Calculated properties

Task: estimate the r²SCAN+rVV10 result for SnS2O6F2 (P21/c, no. 14).
Answer: unit cell volume 621.7 Å³ and number of formula units Z 4

Q: What does DFT (r2SCAN) give for ZrTi2C (R-3m, no. 166)?
A: The cell volume (hexagonal axes) is 374.9 Å³ and the number of formula units Z is 6.

Task: estimate the DFT (r2SCAN) result for NaHgBi (P63mc, no. 186).
Answer: cell volume (6 atoms) 169.1 Å³

Task: estimate the r²SCAN+rVV10 result for Cs2CdSnSe4 (I-42m, no. 121).
Answer: conventional cell volume 524.5 Å³ and number of atoms in the cell 16

Q: What does r²SCAN+rVV10 give for Cd2GeSe4 (I-4, no. 82)?
A: The unit cell volume (14 atoms) is 369.9 Å³.

Q: What does DFT (r2SCAN) give for Ga3C (P-3m1, no. 164)?
A: The unit cell volume (Z = 2) is 130.7 Å³.

Q: What does DFT (r2SCAN) give for ZnBeS2 (Pmc21, no. 26)?
A: The unit cell volume (8 atoms) is 135.0 Å³.

Q: What does DFT (r2SCAN) give for Au5CdAl2 (Immm, no. 71)?
A: The conventional cell volume is 296.6 Å³ and the number of atoms in the cell is 16.